DFT results

compound	symmetry	method	calculated band gap [eV]
Ti3Ni3GaSi2	P-62m	DFT (r2SCAN)	0.0